{"formula": "Ba3Mg7Pt4", "sg": "#12", "xc": "r²SCAN", "λ_dip (reflectance) [nm]": 400, "dip reflectivity R_dip [%]": 43}
{"formula": "AgAu3", "sg": "I4/mmm", "xc": "r²SCAN", "λ_dip (reflectance) [nm]": 420, "dip reflectivity R_dip [%]": 40}
{"formula": "ScTiCuZn", "sg": "#216", "xc": "r²SCAN", "λ_dip (reflectance) [nm]": 500, "dip reflectivity R_dip [%]": 29}
{"formula": "Ba3Ni(CN)3", "sg": "P63/m", "xc": "r²SCAN", "λ_dip (reflectance) [nm]": 390, "dip reflectivity R_dip [%]": 10}